With r²SCAN, we obtain for WAgBa₂O₆ [C2/m, #12] a valence-band separation E_v1 − E_v2 within the VBM spin channel of 0.13 eV.